| Compound | Symmetry | Case | Functional | Remark | E_f [eV per atom] | experimental value |
|---|---|---|---|---|---|---|
| MnCu2Ag2ZnAl2 | P4/mmm, no. 123 | superlattice, 2/2 stacking | DFT (r2SCAN) | doubtful: it includes the strain energy of another functional's geometry | -0.1 | - |
| NaMgBO3 | P-1, no. 2 | - | SevenNet-0 (machine-learned potential) | - | -2.4 | - |
| Ta5Rh | C2/m, no. 12 | - | DFT (r2SCAN) | - | -0.2 | - |
| BaBi2OF10 | P-1 | - | r2SCAN+rVV10 | - | -2.4 | - |
| BaPdBiO6 | P312, no. 149 | - | rMS-RPBEl | - | -1.0 | - |
| α-PdCl2 | Pnnm | - | r2SCAN+rVV10 | - | -0.7 | formation enthalpy = -189.9 kJ/mol (298 K) |
| Zr4Ta2Al3C3 | C2/c, no. 15 | - | DFT (r2SCAN) | - | -0.7 | - |
| Bi2Cu4S5 | R-3m, no. 166 | - | DFT (r2SCAN) | - | -0.2 | - |
| Zn | C2/m, no. 12 | - | DFT (r2SCAN) | - | 0.0 | - |
| FeNi9Ga2 | P4/mmm, no. 123 | - | DFT (r2SCAN) | - | -0.2 | - |
| TaOIBrCl | C2/m, no. 12 | - | r2SCAN+rVV10 | - | -1.7 | - |
| Nb4BTe5 | C2/m, no. 12 | - | DFT (r2SCAN) | - | -0.6 | - |